scheelite-type terbium chromate(V) / r2SCAN+U (remark: 4f moments left out; the magnetic order is undecided) / total magnetic moment 0.00 μB/formula unit
ScHg2KTe4 in C2/m / r²SCAN / net moment 0.00 μB/formula unit
ZnPd6La2 in P-3m1 / r²SCAN / magnetic moment 0.00 μB per formula unit
manganic oxide in Pa-3 / r2SCAN+U / total magnetic moment per formula unit 8.0 μB
ZnBeS2 in P-4m2 / r²SCAN / magnetic moment per formula unit 0.00 μB
CaCoF6 in Fm-3m / r2SCAN+U / magnetic moment 1.00 μB/formula unit
Pb4MgSe5 in I4/m / r2SCAN+rVV10 / net magnetic moment 0.00 μB/formula unit
CaLaNiFeO6 in Pc / r2SCAN+U / magnetic moment 5.0 μB/formula unit
Ru2TbP2 in I4/mmm / HISS (remark: other calculations of this phase find no net moment) / total spin moment 6.12 μB per formula unit
CoVAs in Pnma / PBEsol+SOC (remark: other calculations of this phase find no net moment) / net magnetic moment 0.77 μB/formula unit
NiCoFe in I4mm / SCAN / magnetic moment per formula unit 5.16 μB
PuZnO4 in Pnc2 / r2SCAN+U / magnetic moment 2.00 μB per formula unit